Calculated properties

We ran PBEsol+DMFT on C15 Laves phase TaV2 and found that its Sommerfeld coefficient γ is 17.715 mJ/(mol K²). When WNb3S4Se2Te2 (P3m1, No. 156) is calculated with PBEsol+DMFT, the Sommerfeld coefficient γ is 37.37 mJ/(mol K²). When FeCo8 (C2/m, No. 12) is calculated with PBEsol+DMFT, the Sommerfeld coefficient γ is 110.70 mJ/(mol K²). We ran PBEsol+DMFT on Mo6SiAs (Pm-3, No. 200) and found that its Sommerfeld coefficient γ is 10.296 mJ/(mol K²). We ran PBEsol+DMFT on Zr4MnPdP2 (Pm) and found that its Sommerfeld coefficient γ is 33.136 mJ/(mol K²). When ZrVTe4 (P2/m, No. 10) is calculated with PBEsol+DMFT, the Sommerfeld coefficient γ is 37.716 mJ/(mol K²). We ran PBEsol+DMFT on CoNiPd (Imm2, No. 44) and found that its Sommerfeld coefficient γ is 96.99 mJ/(mol K²). When CuGaW2O6 (R3, No. 146) ((0001) in-plane biaxial strain of +1.6%) is calculated with PBEsol+DMFT, the Sommerfeld coefficient γ is 14.22 mJ/(mol K²).